Simulation summary

| Crystal | Symmetry | Method | Remark | Result |
|---|---|---|---|---|
| FeCoNi2 | I4/mmm | r²SCAN | - | largest atomic magnetic moment 3.01 μB; magnetisation μ0M 1.61 T; magnitude of the spin polarisation P at the Fermi energy 53 %; ferromagnetic stabilization energy relative to the lowest competing magnetic order 123 meV per magnetic atom |
| Sc2GaV2O8 | C2/m | r²SCAN | the magnetic order is undecided | largest atomic magnetic moment 1.09 μB; magnetisation μ0M 0.25 T |
| Ir2AsO5 | Pnma, #62 | r2SCAN+rVV10 | - | largest atomic magnetic moment 0.19 μB; magnetisation μ0M 0.00 T; magnitude of the spin polarisation P at the Fermi energy 0.00 %; ferromagnetic stabilization energy relative to the lowest competing magnetic order -6 meV per magnetic atom |
| Mn2HfWO6 | P1, #1 | r2SCAN+U | - | largest atomic magnetic moment 4.16 μB; magnetisation μ0M 0.78 T; ferromagnetic stabilization energy relative to the lowest competing magnetic order -54 meV per magnetic atom |
| Li6Mn2ON2S | Pc, #7 | r²SCAN | - | largest atomic magnetic moment 3.16 μB; magnetisation μ0M 0.00 T; ferromagnetic stabilization energy relative to the lowest competing magnetic order -359 meV per magnetic atom |
| ErFe3N4 | Cmc21, #36 | r²SCAN | 4f moments left out | largest atomic magnetic moment 3.35 μB; magnetisation μ0M 0.00 T; ferromagnetic stabilization energy relative to the lowest competing magnetic order -657 meV per magnetic atom |
| Li2Ni2Mo3O12 | P-1 | r2SCAN+U | - | largest atomic magnetic moment 1.70 μB; magnetisation μ0M 0.00 T; ferromagnetic stabilization energy relative to the lowest competing magnetic order -1.6 meV per magnetic atom |
| hexagonal FeInO3 | P63/mmc | HSEsol | - | largest atomic magnetic moment 3.84 μB; magnetisation μ0M 0.00 T; ferromagnetic stabilization energy relative to the lowest competing magnetic order -195 meV per magnetic atom |